Crystal & Theory & Remark & Seebeck coefficient at 300 K [μV K⁻¹] \\
\hline
amorphous Mg60Ni21Al19 & r2SCAN meta-GGA & a learned potential made the glass; not converged & -6.2 \\